DFT results

Sb on the Si site (SbSi) in orthorhombic ruthenium sesquisilicide (8d (0.13, 0.4, 0.4), at the defect's most favourable chemical potentials) was studied in r2SCAN with HSE06 band edges (remark: further charges may be stable), where its formation energy with the Fermi level at midgap equals 1.09 eV. ScTiPbN (P-3m1) (P-3m1 ordering, 0% unlike pairs) was studied in DFT-r2SCAN, where its atomic volume equals 16.3 Å³/atom.